Calculated properties

Calculations on Cs2MoI3Br3 (P-3m1, trigonal) with r2SCAN+rVV10 (remark: another spin order may be lower) yield a total magnetic moment of 2.00 μB/formula unit.
Calculations on BiAuSc2O6 (C2/m, monoclinic) with r2SCAN+rVV10 yield a total magnetic moment of 0.00 μB/formula unit.
With MS1, we obtain for ScMn2Al4 (I4/mmm) (remark: other calculations of this phase find no net moment) a total magnetic moment of 3.84 μB/formula unit.
Calculations on TmBi2S4Br (P4/mmm, tetragonal) with DFT-PBEsol (remark: another spin order may be lower) yield a total magnetic moment of 1.80 μB/formula unit.
With r2SCAN+rVV10, we obtain for NiAu4S3 (P1, triclinic) a total magnetic moment of 0.00 μB/formula unit.
Calculations on CuHg2AlSe4 (I-42m, tetragonal) with r2SCAN+rVV10 yield a total magnetic moment of 0.00 μB/formula unit.
With DFT-r2SCAN, we obtain for Fe47ZnGe16 (I4/mmm) a total magnetic moment of 123.08 μB/formula unit.
With DFT-r2SCAN, we obtain for Sr3RuSb3 (P-6m2) a total magnetic moment of 0.00 μB/formula unit.
Calculations on SrCu2Sb2 (P4/nmm, tetragonal) with r2SCAN+rVV10 yield a total magnetic moment of 0.00 μB/formula unit.
Calculations on ScPSe (P4/nmm) with r2SCAN+rVV10 yield a total magnetic moment of 0.00 μB/formula unit.
With rev-vdW-DF2, we obtain for HfVSn3S10 (P3m1, trigonal) (remark: another spin order may be lower) a total magnetic moment of 1.01 μB/formula unit.
With r2SCAN+U, we obtain for LiNiF4 (P21/c, monoclinic) (remark: the magnetic order is undecided) a total magnetic moment of 1.00 μB/formula unit.
Calculations on BaH3BO4 (P-1, triclinic) with r2SCAN+rVV10 yield a total magnetic moment of 0.00 μB/formula unit.
With DFT-r2SCAN, we obtain for ReRuOs2 (P-6m2, hexagonal) a total magnetic moment of 0.00 μB/formula unit.
Calculations on Ba3Fe2O6 (I4/mmm) with r2SCAN+U yield a total magnetic moment of 0.00 μB/formula unit.
Calculations on MgVF6 (R-3, rhombohedral) with DFT-r2SCAN (remark: another spin order may be lower) yield a total magnetic moment of 1.00 μB/formula unit.